r²SCAN+rVV10 predicts that amorphous Te-As-Ga (30 at.% As and 5 at.% Ga, balance Te) (remark: a learned potential made the glass) has a mass density of 5.455 g/cm^3, a Young's modulus (Y) of 19.158 GPa, a mean coordination number (MCN) of 2.533, an average bond length of 2.681 Å and a ΔEf of 0.065 eV per atom.